First-principles data

Ni2BaGe [P63/mmc]; PBEsol+DMFT; electronic heat capacity coefficient γ: 9.428 mJ/(mol K²)
Nb3CON [Imm2]; PBEsol+DMFT; electronic heat capacity coefficient γ: 1.854 mJ/(mol K²)
Rh3Cr [Pm-3m]; PBEsol+DMFT; electronic heat capacity coefficient γ: 36.000 mJ/(mol K²)
VCrC [P3m1]; PBEsol+DMFT; electronic heat capacity coefficient γ: 4.830 mJ/(mol K²)
Ta2Zr3C5, (100)-oriented film, approximately 14 Å thick, {211} in cubic notation, with molybdenum replacing the outermost tantalum; PBEsol+DMFT; electronic heat capacity coefficient γ: 9.20 mJ/(mol K²)
AgRu2Y4 [R-3m]; PBEsol+DMFT; electronic heat capacity coefficient γ: 9.240 mJ/(mol K²)
Mn4YBaP4 [P4/mmm]; PBEsol+DMFT; electronic heat capacity coefficient γ: 88.18 mJ/(mol K²)
Pd2PtTi [P4/mmm]; PBEsol+DMFT; electronic heat capacity coefficient γ: 2.468 mJ/(mol K²)